Calculations on wurtzite MgSe with r2SCAN+rVV10 yield a formation energy from the elements of -1.5 eV atom⁻¹. Measurements on MgSe (phase not stated) find a formation enthalpy of -272.9 kJ/mol. Calculations on a dilute B atom occupying a Si lattice site (B_Si) in ordered TiGe₀.₇₅Si₀.₂₅ (P2₁/m) with r²SCAN yield a dissolution enthalpy under solute-saturated conditions of 1.42 eV and a volume change of -8.2 Å³ per solute atom. With HSE06 with spin–orbit coupling, we obtain for hole-type charge carriers in CdIn₄P₄Se (R3m) a highest power factor normalised by the relaxation time at 300 K with a Seebeck coefficient of magnitude no less than 100 microvolts per K of 4.7 ×10¹⁰ W/(m K² s). Calculations on Y₃Ru₄Ga₄ (Immm) with r²SCAN yield a closest Ru–Ga contact distance of 2.46 Å, a closest Y–Ga contact distance of 3.03 Å and a closest Y–Ru contact distance of 3.09 Å. With r2SCAN+rVV10, we obtain for WMo3Se4S4 (P3m1) (at 600 K) a heat-carrier mean free path (median) of 66 nm, a thermal-conductivity-weighted median phonon group velocity of 3.2 km s⁻¹ and a median relaxation time of heat-carrying phonons of 16 ps. With optB88-vdW, we obtain for rock-salt YN (-1.5% axial strain in the [001] direction) a frequency of the lowest Γ-point optical mode (negative values denote imaginary frequencies) of 166.0 1/cm. Calculations on K₃Tl₂NpS₆ (C2/m) with r2SCAN+rVV10 yield a mean Bader effective charge Q_B of K of 0.80 e, a mean Bader effective charge Q_B of Tl of 0.90 e, a mean Bader effective charge Q_B of Np of 2.05 e and a mean Bader effective charge Q_B of S of -1.04 e. With BEEF-vdW, we obtain for Cu₄AgSn (C2/m) (remark: doubtful: it includes the strain energy of another functional's geometry) a formation energy from the elements of 0.1 eV atom⁻¹. Calculations on SrLaMg2Ni (P4/mmm) with r²SCAN yield a V_zz(Sr) of 1.19 ×10²¹ V/m², a Sr quadrupolar asymmetry parameter η_Q of 0.00, an absolute value of eQV_zz/h at the strontium nucleus of 8.79 MHz, a highest-frequency Sr NQR line of 1.46 MHz, a V_zz(La) of 4.01 ×10²¹ V/m² and a La quadrupolar asymmetry parameter η_Q of 0.00. Calculations on Ag4Cu2F9 (C2/c) with r2SCAN+U yield a mean Bader effective charge Q_B of Ag of 0.92 e, a mean Bader effective charge Q_B of Cu of 1.42 e and a mean Bader effective charge Q_B of F of -0.72 e. Calculations on AgCuSb₂S₄ (P2₁/m) with r2SCAN+D4 yield a magnetic moment per atom of 0.0 μB/atom. With r²SCAN, we obtain for ordered Ba₀.₅Ca₀.₅F₂ (I4₁/amd) a K/μ of 2.53, a longitudinal acoustic velocity of 5.09 km s⁻¹, a transverse wave speed c_T of 2.59 km s⁻¹, an average sound speed v_avg of 2.90 km s⁻¹, a T_D of 340 K and a minimum lattice thermal conductivity of 0.88 W m⁻¹ K⁻¹. Calculations on YAgTe₂ (P3̄m1) with PET-OMAD-S+D3(BJ) (machine-learned potential) yield a frequency of the lowest Γ-point optical mode (negative values denote imaginary frequencies) of 76.13 1/cm. Calculations on BaGa₂O₄ (P6₃22) with r²SCAN yield a m_e* (∥ ab) of 0.37 m₀ and a conduction-band effective mass along c of 0.44 m₀. Calculations on an Al atom occupying a Mg lattice site (Al_Mg) in ordered MgSe₀.₈S₀.₂ (Immm) (2a site at x = 0, y = 0, z = 0, growth conditions giving the lowest defect formation energy) with r2SCAN with HSE06 band edges (remark: further charges may be stable) yield a formation energy in the +1 charge state with the Fermi level at the valence band maximum of -1.21 eV and a formation energy in the -1 charge state with the Fermi level at the valence band maximum of 4.14 eV. With HSE, we obtain for ScNi₂Ge₃ (I4/mmm) a calculated band gap of 0.0 eV.